Simulation summary

compound	symmetry	theory	result
La2Pt5Ge	Cm	r²SCAN	electrons per atom (filled shells, La 5d) 2.0; band centre from the Fermi level (filled shells, La 5d) -3.44 eV; electrons per atom (filled shells, La 4f) 0.2; band centre from the Fermi level (filled shells, La 4f) -2.74 eV; electrons per atom (filled shells, Pt 5d) 9.0; band centre from the Fermi level (filled shells, Pt 5d) -3.47 eV
Ti₁₀CoAs₅	I422	r²SCAN	electrons per atom (filled shells, Ti 3d) 3.0; band centre from the Fermi level (filled shells, Ti 3d) -1.65 eV; electrons per atom (filled shells, Co 3d) 7.8; band centre from the Fermi level (filled shells, Co 3d) -2.29 eV; electrons per atom (filled shells, As 4s) 1.5; band centre from the Fermi level (filled shells, As 4s) -12.11 eV
Fe₆IrGe	P4/mmm	r²SCAN	electrons per atom (filled shells, Ge 4p) 3.4; band centre from the Fermi level (filled shells, Ge 4p) -4.61 eV
Sr₂ZnRuO₅	Cmc2₁	r²SCAN	electrons per atom (filled shells, Zn 3d) 9.9; band centre from the valence band top (filled shells, Zn 3d) -5.77 eV; electrons per atom (filled shells, Ru 4d) 6.0; band centre from the valence band top (filled shells, Ru 4d) -3.30 eV; electrons per atom (filled shells, O 2p) 5.1; band centre from the valence band top (filled shells, O 2p) -3.31 eV
Fe₃(AsO₄)₂(O₂)₄	P1	r2SCAN+U	electrons per atom (filled shells, Fe 3d) 5.7; band centre from the valence band top (filled shells, Fe 3d) -5.16 eV; electrons per atom (filled shells, As 4s) 0.5; band centre from the valence band top (filled shells, As 4s) -8.96 eV; electrons per atom (filled shells, As 4p) 1.1; band centre from the valence band top (filled shells, As 4p) -4.97 eV
Zr₂Ti₄Cu₃N₃	C2/c	r²SCAN	electrons per atom (filled shells, N 2p) 4.1; band centre from the Fermi level (filled shells, N 2p) -5.42 eV
Rb2HfCl4F2	C2/m	r2SCAN+rVV10	electrons per atom (filled shells, Rb 4p) 6.0; band centre from the valence band top (filled shells, Rb 4p) -8.23 eV; electrons per atom (filled shells, Hf 5d) 1.8; band centre from the valence band top (filled shells, Hf 5d) -2.67 eV; electrons per atom (filled shells, Cl 3p) 5.5; band centre from the valence band top (filled shells, Cl 3p) -1.16 eV
Ni₁₅ZnGe₄	P4/mmm	r²SCAN	electrons per atom (filled shells, Ge 4p) 3.1; band centre from the Fermi level (filled shells, Ge 4p) -4.96 eV
Y₂TiGe₂	P4/mbm	r²SCAN	electrons per atom (filled shells, Y 4d) 2.1; band centre from the Fermi level (filled shells, Y 4d) -1.99 eV; electrons per atom (filled shells, Ti 3d) 2.8; band centre from the Fermi level (filled shells, Ti 3d) -0.88 eV; electrons per atom (filled shells, Ge 4s) 1.3; band centre from the Fermi level (filled shells, Ge 4s) -8.61 eV
BaEuFe₂O₅	P4/mmm	r2SCAN+U	electrons per atom (filled shells, Fe 3d) 5.8; band centre from the Fermi level (filled shells, Fe 3d) -6.73 eV; electrons per atom (filled shells, O 2p) 5.1; band centre from the Fermi level (filled shells, O 2p) -4.23 eV
Y3AuGa12	P4/mmm	r²SCAN	electrons per atom (filled shells, Ga 4p) 1.9; band centre from the Fermi level (filled shells, Ga 4p) -3.61 eV
Eu(OH)₂·H₂O	P2₁/m	r²SCAN	electrons per atom (filled shells, Eu 5d) 0.8; band centre from the Fermi level (filled shells, Eu 5d) -7.00 eV; electrons per atom (filled shells, Eu 4f) 6.8; band centre from the Fermi level (filled shells, Eu 4f) -0.12 eV; electrons per atom (filled shells, O 2p) 4.8; band centre from the Fermi level (filled shells, O 2p) -7.07 eV
NiCu₅Zn₆	Cmmm	r²SCAN	electrons per atom (filled shells, Ni 3d) 9.1; band centre from the Fermi level (filled shells, Ni 3d) -1.64 eV; electrons per atom (filled shells, Cu 3d) 9.8; band centre from the Fermi level (filled shells, Cu 3d) -3.42 eV; electrons per atom (filled shells, Zn 3d) 10; band centre from the Fermi level (filled shells, Zn 3d) -7.67 eV
YScAu₂Sn₂	Pm	r²SCAN	electrons per atom (filled shells, Y 4d) 2.2; band centre from the valence band top (filled shells, Y 4d) -2.88 eV; electrons per atom (filled shells, Sc 3d) 1.8; band centre from the valence band top (filled shells, Sc 3d) -2.33 eV; electrons per atom (filled shells, Au 5d) 9.5; band centre from the valence band top (filled shells, Au 5d) -5.63 eV
Rb3LaCe2S6	C2/m	r2SCAN+rVV10	electrons per atom (filled shells, Ce 4f) 1.2; band centre from the valence band top (filled shells, Ce 4f) -0.32 eV; electrons per atom (filled shells, S 3p) 4.9; band centre from the valence band top (filled shells, S 3p) -3.00 eV
Ti₄C₂AsTe	P6̄m2	r²SCAN	electrons per atom (filled shells, As 4p) 3.8; band centre from the Fermi level (filled shells, As 4p) -3.11 eV; electrons per atom (filled shells, Te 5s) 1.7; band centre from the Fermi level (filled shells, Te 5s) -12.65 eV; electrons per atom (filled shells, Te 5p) 4.4; band centre from the Fermi level (filled shells, Te 5p) -4.43 eV
LaScO₃	R3̄c	r²SCAN	electrons per atom (filled shells, O 2p) 4.9; band centre from the valence band top (filled shells, O 2p) -1.71 eV
Li₃BaCrN₃	R3̄	r²SCAN	electrons per atom (filled shells, Ba 5p) 5.9; band centre from the valence band top (filled shells, Ba 5p) -13.72 eV; electrons per atom (filled shells, Cr 3d) 4.5; band centre from the valence band top (filled shells, Cr 3d) -3.89 eV; electrons per atom (filled shells, N 2p) 4.4; band centre from the valence band top (filled shells, N 2p) -3.76 eV
KSrTaSe₄	P2₁/m	r2SCAN+rVV10	electrons per atom (filled shells, K 3p) 6.0; band centre from the valence band top (filled shells, K 3p) -13.16 eV; electrons per atom (filled shells, Ta 5d) 3.7; electrons per atom (filled shells, Se 4p) 4.8; band centre from the valence band top (filled shells, Se 4p) -1.73 eV
Hf₂Pd₉Zn	P4/mmm	r²SCAN	electrons per atom (filled shells, Hf 5d) 2.7; band centre from the Fermi level (filled shells, Hf 5d) -3.17 eV; electrons per atom (filled shells, Pd 4d) 9.3; band centre from the Fermi level (filled shells, Pd 4d) -2.89 eV; electrons per atom (filled shells, Zn 3d) 10; band centre from the Fermi level (filled shells, Zn 3d) -6.84 eV
YCo₃Ga₂	Cmmm	r²SCAN	electrons per atom (filled shells, Ga 4p) 2.5; band centre from the Fermi level (filled shells, Ga 4p) -3.29 eV
CuCr₅S₈	F4̄3m	r²SCAN	electrons per atom (filled shells, Cu 3d) 9.6; band centre from the Fermi level (filled shells, Cu 3d) -2.19 eV; electrons per atom (filled shells, Cr 3d) 4.7; band centre from the Fermi level (filled shells, Cr 3d) -2.55 eV; electrons per atom (filled shells, S 3p) 4.7; band centre from the Fermi level (filled shells, S 3p) -3.69 eV
Rb₂SnGe₃O₉	P6₃/m	r²SCAN	electrons per atom (filled shells, Rb 4p) 6.0; band centre from the valence band top (filled shells, Rb 4p) -8.42 eV; electrons per atom (filled shells, Sn 5s) 0.6; band centre from the valence band top (filled shells, Sn 5s) -6.47 eV; electrons per atom (filled shells, Sn 5p) 0.9; band centre from the valence band top (filled shells, Sn 5p) -3.79 eV
Ta₄Nb₂C₃As₃	C2/c	r²SCAN	electrons per atom (filled shells, As 4s) 1.5; band centre from the Fermi level (filled shells, As 4s) -12.25 eV; electrons per atom (filled shells, As 4p) 3.7; band centre from the Fermi level (filled shells, As 4p) -4.31 eV
SrAu2BiSb	P21/m	r2SCAN+rVV10	electrons per atom (filled shells, Au 5d) 9.7; band centre from the Fermi level (filled shells, Au 5d) -4.96 eV; electrons per atom (filled shells, Bi 6s) 1.9; band centre from the Fermi level (filled shells, Bi 6s) -11.07 eV; electrons per atom (filled shells, Bi 6p) 3.6; band centre from the Fermi level (filled shells, Bi 6p) -3.21 eV
CoNi₁₂Ge₃	P4/mmm	r²SCAN	electrons per atom (filled shells, Co 3d) 7.6; band centre from the Fermi level (filled shells, Co 3d) -3.05 eV; electrons per atom (filled shells, Ni 3d) 8.9; band centre from the Fermi level (filled shells, Ni 3d) -2.16 eV; electrons per atom (filled shells, Ge 4s) 1.5; band centre from the Fermi level (filled shells, Ge 4s) -9.89 eV
K2Cr2SnS6	C2/m	r²SCAN	electrons per atom (filled shells, K 3p) 6.0; band centre from the valence band top (filled shells, K 3p) -13.46 eV; electrons per atom (filled shells, Cr 3d) 4.6; band centre from the valence band top (filled shells, Cr 3d) -1.57 eV; electrons per atom (filled shells, Sn 5s) 1.2; band centre from the valence band top (filled shells, Sn 5s) -7.58 eV
Mn₃Pd₄Ga	I4/mmm	r²SCAN	electrons per atom (filled shells, Mn 3d) 5.4; band centre from the Fermi level (filled shells, Mn 3d) -3.44 eV; electrons per atom (filled shells, Pd 4d) 9.4; band centre from the Fermi level (filled shells, Pd 4d) -3.52 eV; electrons per atom (filled shells, Ga 4s) 1.3; band centre from the Fermi level (filled shells, Ga 4s) -6.95 eV
Fe5Co6Si	Immm	r²SCAN	electrons per atom (filled shells, Fe 3d) 6.6; band centre from the Fermi level (filled shells, Fe 3d) -3.66 eV; electrons per atom (filled shells, Co 3d) 7.8; band centre from the Fermi level (filled shells, Co 3d) -2.96 eV; electrons per atom (filled shells, Si 3p) 3.4; band centre from the Fermi level (filled shells, Si 3p) -4.91 eV
RbTlAu₂Se₂	Amm2	r2SCAN+rVV10	electrons per atom (filled shells, Rb 4p) 6.0; band centre from the valence band top (filled shells, Rb 4p) -10.90 eV; electrons per atom (filled shells, Tl 6s) 1.9; band centre from the valence band top (filled shells, Tl 6s) -4.91 eV; electrons per atom (filled shells, Tl 6p) 1.1; electrons per atom (filled shells, Au 5d) 9.6
Fe3Co	P4/mmm	r²SCAN	electrons per atom (filled shells, Fe 3d) 6.8; band centre from the Fermi level (filled shells, Fe 3d) -2.54 eV; electrons per atom (filled shells, Co 3d) 7.8; band centre from the Fermi level (filled shells, Co 3d) -2.58 eV
BaAu7Ge2	Cmmm	r²SCAN	electrons per atom (filled shells, Ba 5p) 6.0; band centre from the Fermi level (filled shells, Ba 5p) -13.65 eV; electrons per atom (filled shells, Au 5d) 9.7; band centre from the Fermi level (filled shells, Au 5d) -4.38 eV; electrons per atom (filled shells, Ge 4s) 1.6; band centre from the Fermi level (filled shells, Ge 4s) -9.08 eV